crystal	space group	method	energy above hull [meV/atom]	cohesive energy [eV/atom]	states at Fermi level [per eV per atom]	unenhanced Sommerfeld coefficient [mJ/(mol K²)]	density [g/cm³]
CaB4	P4/mbm	r²SCAN	0.0	5.84	0.13	1.55	2.65